Simulation summary

## Ba3Sc2Sb4 (C2/m)
r2SCAN+rVV10 results
ΔE(VB1–VB2): 0.71 eV

## BaMgGe (P2_13, cubic)
r2SCAN results
ΔE(VB1–VB2): 0.00 eV

## Ba2Sb2Se5 (P21)
r2SCAN+rVV10 results
ΔE(VB1–VB2): 0.13 eV

## CsPmGeBr6 (P312, trigonal)
r2SCAN+rVV10 results
ΔE(VB1–VB2): 0.95 eV

## LiTiCoSi (F-43m, cubic)
r2SCAN results
ΔE(VB1–VB2): 0.00 eV

## CsK2AlO3 (C2/m, monoclinic)
r2SCAN results
ΔE(VB1–VB2): 0.02 eV

## LiIn2S3Br (R-3m, rhombohedral)
r2SCAN results
ΔE(VB1–VB2): 0.00 eV

## CdAl4As4Se (R3m, rhombohedral)
r2SCAN results
ΔE(VB1–VB2): 0.00 eV

## K3ScCl6 (P2_1/c, monoclinic)
r2SCAN+rVV10 results
ΔE(VB1–VB2): 0.00 eV

## Tl2Cd3F8 (C2/m, monoclinic)
r2SCAN results
ΔE(VB1–VB2): 0.11 eV

## Ag3TaSe3S (R3m, rhombohedral)
r2SCAN+rVV10 results
ΔE(VB1–VB2): 0.05 eV

## C7H13N3O5 (P2_1, monoclinic)
r2SCAN+rVV10 results
ΔE(VB1–VB2): 0.00 eV

## Na(N2H4)2(BH4) (Cc, monoclinic)
r2SCAN results
ΔE(VB1–VB2): 0.00 eV

## CsCdAlF6 (Imma, orthorhombic)
r2SCAN results
ΔE(VB1–VB2): 0.36 eV

## KInP (C2/m, monoclinic)
r2SCAN+rVV10 results
ΔE(VB1–VB2): 0.67 eV

## RbVO2(SO4) (P2_12_12_1, orthorhombic)
r2SCAN results
ΔE(VB1–VB2): 0.00 eV

## RbGaH2 (Pnma, orthorhombic)
r2SCAN results
ΔE(VB1–VB2): 0.03 eV